Computed values

[DFT (r2SCAN)] AuGaMg (P6̄2m): constant-volume heat capacity (Cv, 50 K) = 29.1 J/(mol K), constant-volume heat capacity (Cv, 100 K) = 53.1 J/(mol K), constant-volume heat capacity (Cv, 200 K) = 67.8 J/(mol K), constant-volume heat capacity (Cv, 298 K) = 71.7 J/(mol K), constant-volume heat capacity (Cv, 600 K) = 74.1 J/(mol K), constant-volume heat capacity (Cv, 1000 K) = 74.4 J/(mol K)
[r²SCAN+U] Ca5MnO6 (C2/m): constant-volume heat capacity (Cv, 50 K) = 24 J/(mol K), constant-volume heat capacity (Cv, 100 K) = 101 J/(mol K), constant-volume heat capacity (Cv, 200 K) = 209 J/(mol K), constant-volume heat capacity (Cv, 298 K) = 252 J/(mol K), constant-volume heat capacity (Cv, 600 K) = 286 J/(mol K), constant-volume heat capacity (Cv, 1000 K) = 294 J/(mol K)
[DFT (r2SCAN)] H₂O₁₃Ti₆ (C2/m): constant-volume heat capacity (Cv, 50 K) = 34 J/(mol K), constant-volume heat capacity (Cv, 100 K) = 124 J/(mol K), constant-volume heat capacity (Cv, 200 K) = 277 J/(mol K), constant-volume heat capacity (Cv, 298 K) = 363 J/(mol K), constant-volume heat capacity (Cv, 600 K) = 460 J/(mol K), constant-volume heat capacity (Cv, 1000 K) = 491 J/(mol K)
[r²SCAN+U] schafarzikite-type NiO₄Sb₂: constant-volume heat capacity (Cv, 50 K) = 30.8 J/(mol K), constant-volume heat capacity (Cv, 100 K) = 67.2 J/(mol K), constant-volume heat capacity (Cv, 200 K) = 114.1 J/(mol K), constant-volume heat capacity (Cv, 298 K) = 138.6 J/(mol K), constant-volume heat capacity (Cv, 600 K) = 163.8 J/(mol K), constant-volume heat capacity (Cv, 1000 K) = 170.1 J/(mol K)
[DFT (r2SCAN)] Mg2ZnSb2 (Ibam): constant-volume heat capacity (Cv, 50 K) = 51.0 J/(mol K), constant-volume heat capacity (Cv, 100 K) = 92.0 J/(mol K), constant-volume heat capacity (Cv, 200 K) = 114.5 J/(mol K), constant-volume heat capacity (Cv, 298 K) = 120.0 J/(mol K), constant-volume heat capacity (Cv, 600 K) = 123.5 J/(mol K), constant-volume heat capacity (Cv, 1000 K) = 124.5 J/(mol K)
[r²SCAN+rVV10] Bi₂Hg (P3̄m1): constant-volume heat capacity (Cv, 50 K) = 57.0 J/(mol K), constant-volume heat capacity (Cv, 100 K) = 69.3 J/(mol K), constant-volume heat capacity (Cv, 200 K) = 73.5 J/(mol K), constant-volume heat capacity (Cv, 298 K) = 74.1 J/(mol K), constant-volume heat capacity (Cv, 600 K) = 74.7 J/(mol K), constant-volume heat capacity (Cv, 1000 K) = 74.7 J/(mol K)
[DFT (r2SCAN)] Bi₂ClDyO₄ (P4/mmm): constant-volume heat capacity (Cv, 50 K) = 48.0 J/(mol K), constant-volume heat capacity (Cv, 100 K) = 93.6 J/(mol K), constant-volume heat capacity (Cv, 200 K) = 145.6 J/(mol K), constant-volume heat capacity (Cv, 298 K) = 169.6 J/(mol K), constant-volume heat capacity (Cv, 600 K) = 191.2 J/(mol K), constant-volume heat capacity (Cv, 1000 K) = 196.0 J/(mol K)
[DFT (r2SCAN)] AlCdIO₆ (P3̄1c): constant-volume heat capacity (Cv, 50 K) = 22.5 J/(mol K), constant-volume heat capacity (Cv, 100 K) = 56.7 J/(mol K), constant-volume heat capacity (Cv, 200 K) = 117.9 J/(mol K), constant-volume heat capacity (Cv, 298 K) = 157.5 J/(mol K), constant-volume heat capacity (Cv, 600 K) = 202.5 J/(mol K), constant-volume heat capacity (Cv, 1000 K) = 216.0 J/(mol K)
[DFT (r2SCAN)] Ba₃BiNaO₆ (R3̄c): constant-volume heat capacity (Cv, 50 K) = 63 J/(mol K), constant-volume heat capacity (Cv, 100 K) = 135 J/(mol K), constant-volume heat capacity (Cv, 200 K) = 210 J/(mol K), constant-volume heat capacity (Cv, 298 K) = 240 J/(mol K), constant-volume heat capacity (Cv, 600 K) = 264 J/(mol K), constant-volume heat capacity (Cv, 1000 K) = 271 J/(mol K)
[DFT (r2SCAN)] Ag₂GeHgS₄ (Pc): constant-volume heat capacity (Cv, 50 K) = 76.8 J/(mol K), constant-volume heat capacity (Cv, 100 K) = 123.2 J/(mol K), constant-volume heat capacity (Cv, 200 K) = 168.8 J/(mol K), constant-volume heat capacity (Cv, 298 K) = 184.0 J/(mol K), constant-volume heat capacity (Cv, 600 K) = 195.2 J/(mol K), constant-volume heat capacity (Cv, 1000 K) = 198.4 J/(mol K)
[r²SCAN+rVV10] CuInSrTe₃ (P2₁/m): constant-volume heat capacity (Cv, 50 K) = 81.0 J/(mol K), constant-volume heat capacity (Cv, 100 K) = 124.8 J/(mol K), constant-volume heat capacity (Cv, 200 K) = 142.8 J/(mol K), constant-volume heat capacity (Cv, 298 K) = 146.4 J/(mol K), constant-volume heat capacity (Cv, 600 K) = 148.8 J/(mol K), constant-volume heat capacity (Cv, 1000 K) = 149.4 J/(mol K)
[DFT (r2SCAN)] AlGe₂NdO₇ (P2₁/c): constant-volume heat capacity (Cv, 50 K) = 26 J/(mol K), constant-volume heat capacity (Cv, 100 K) = 77 J/(mol K), constant-volume heat capacity (Cv, 200 K) = 152 J/(mol K), constant-volume heat capacity (Cv, 298 K) = 195 J/(mol K), constant-volume heat capacity (Cv, 600 K) = 248 J/(mol K), constant-volume heat capacity (Cv, 1000 K) = 264 J/(mol K)
[DFT (r2SCAN)] CrSTe (F4̄3m): constant-volume heat capacity (Cv, 50 K) = 22.8 J/(mol K), constant-volume heat capacity (Cv, 100 K) = 43.8 J/(mol K), constant-volume heat capacity (Cv, 200 K) = 62.7 J/(mol K), constant-volume heat capacity (Cv, 298 K) = 68.7 J/(mol K), constant-volume heat capacity (Cv, 600 K) = 73.2 J/(mol K), constant-volume heat capacity (Cv, 1000 K) = 74.1 J/(mol K)
[DFT (r2SCAN)] Mg₇N₆Si (Ibam): constant-volume heat capacity (Cv, 50 K) = 15 J/(mol K), constant-volume heat capacity (Cv, 100 K) = 73 J/(mol K), constant-volume heat capacity (Cv, 200 K) = 186 J/(mol K), constant-volume heat capacity (Cv, 298 K) = 251 J/(mol K), constant-volume heat capacity (Cv, 600 K) = 318 J/(mol K), constant-volume heat capacity (Cv, 1000 K) = 337 J/(mol K)
[r²SCAN+U] Cs6Cr2O7 (P21/c): constant-volume heat capacity (Cv, 50 K) = 148 J/(mol K), constant-volume heat capacity (Cv, 100 K) = 226 J/(mol K), constant-volume heat capacity (Cv, 200 K) = 292 J/(mol K), constant-volume heat capacity (Cv, 298 K) = 322 J/(mol K), constant-volume heat capacity (Cv, 600 K) = 357 J/(mol K), constant-volume heat capacity (Cv, 1000 K) = 368 J/(mol K)
[DFT (r2SCAN)] K3MnCrO8 (R3m): constant-volume heat capacity (Cv, 50 K) = 84 J/(mol K), constant-volume heat capacity (Cv, 100 K) = 150 J/(mol K), constant-volume heat capacity (Cv, 200 K) = 212 J/(mol K), constant-volume heat capacity (Cv, 298 K) = 247 J/(mol K), constant-volume heat capacity (Cv, 600 K) = 295 J/(mol K), constant-volume heat capacity (Cv, 1000 K) = 312 J/(mol K)